First-principles data

the Pb2Sn2S3Se (110) surface in P4mm, tetragonal (8.8 Å thick film) was studied in DFT-r2SCAN, where its surface energy equals 0.2 J/m2.